Crystal  Space group  Theory  Calculated VBM–CBM gap [eV]
AsF5Tl2  Fmm2  G0W0 with spin-orbit coupling  5.60
Al2InN4Y  Pmmm  revTPSS  0.98
Br4LiNb3  P-1  r2SCAN meta-GGA  1.22
ordered Li2Se0.5S0.5  P4/mmm  PBE0@PBE  4.49